tetragonal SrAgSi (I4̄m2) / HSE06 / volume of the conventional unit cell (12 atoms): 306.0 Å³
trigonal Ge₃C (P3m1) / PET-OMat-S (machine-learned potential) / volume of the conventional unit cell (4 atoms): 70.27 Å³
monoclinic lutetium niobate (P2/c) / r2SCAN+D3(BJ) / volume of the conventional unit cell (Z = 2): 139.9 Å³
hexagonal nitrogen (P6₃/mmc) / MACE-MPA-0+D3(BJ) (machine-learned potential) / volume of the conventional unit cell: 104.4 Å³ / number of atoms in the cell: 4
beta-gallium(II) sulfide / PBE+D3(BJ) / volume of the conventional unit cell: 174.3 Å³ / number of atoms in the cell: 8 / volume per atom: 21.78 Å³
rhombohedral cadmium chloride (R3̄m) / r²SCAN / volume of the conventional unit cell (hexagonal axes): 234.7 Å³ / number of atoms in the cell: 9
tetragonal cesium perrhenate (I4₁/amd) / PBEsol / volume of the conventional unit cell (24 atoms): 511.4 Å³
rhombohedral Be₃Ti₇N₉ (R3m) / PBE / volume of the conventional unit cell (hexagonal axes): 507.9 Å³ / number of atoms in the cell: 57 / volume per atom: 8.910 Å³
tetragonal YPtTiTe₅ (P4/nmm) / r2SCAN+rVV10 / volume of the conventional unit cell: 423.2 Å³ / number of atoms in the cell: 16 / volume per atom: 26.45 Å³
rhombohedral bismuth / r²SCAN / volume of the conventional unit cell (hexagonal axes): 220.5 Å³ / number of atoms in the cell: 6 / volume per atom: 36.75 Å³
rhombohedral Pb₄GeTe₅ (R3̄m) / r2SCAN0 / volume of the conventional unit cell (hexagonal axes, 30 atoms): 983.1 Å³
orthorhombic InGaAlSb₃ (Imm2) / PET-OMat-S (machine-learned potential) / volume of the conventional unit cell: 386.2 Å³ / number of formula units Z: 2
CaCd2As2 (P-3m1) / optB88-vdW / volume of the conventional unit cell (Z = 1): 124.7 Å³
hexagonal ScY₂AlO₆ (P6̄m2) / r²SCAN / volume of the conventional unit cell: 126.6 Å³ / number of formula units Z: 1
tetragonal FeCoAl₂ (I4₁/amd) / EAM (force field) / volume of the conventional unit cell (Z = 8): 421.8 Å³ / volume per atom: 13.18 Å³
Hg2SeTe (I-42m) / PBEsol / volume of the conventional unit cell: 1014 Å³ / number of atoms in the cell: 32
Tl3WBr2Cl6 (P-1) / r2SCAN+U+rVV10 / volume of the conventional unit cell (12 atoms): 359.6 Å³ / volume per atom: 29.97 Å³
orthorhombic TlSr₃Fe₂O₈ (Pmm2) / r²SCAN / volume of the conventional unit cell (Z = 1): 182.1 Å³
scrutinyite-type tin dioxide / MACE-MPA-0 (machine-learned potential) / volume of the conventional unit cell: 147.4 Å³ / number of formula units Z: 4
rhombohedral molybdenum trifluoride (R32) / r2SCAN+U / volume of the conventional unit cell (hexagonal axes): 351.8 Å³ / number of atoms in the cell: 24
SrCa3Ni4C4 (I-42m) / HSE06 / volume of the conventional unit cell: 391.0 Å³ / number of formula units Z: 2 / volume per atom: 16.29 Å³
BAlP2 (P3m1) / MACE-MPA-0+D3(BJ) (machine-learned potential) / volume of the conventional unit cell (Z = 1): 60.99 Å³
rhombohedral RaAlInBr₆ (R3) / r2SCAN+D3(BJ)-ATM+SOC / volume of the conventional unit cell (hexagonal axes, 27 atoms): 1053 Å³
tetragonal BaBe₂As₂ (I4/mmm) / optB88-vdW / volume of the conventional unit cell (10 atoms): 198.8 Å³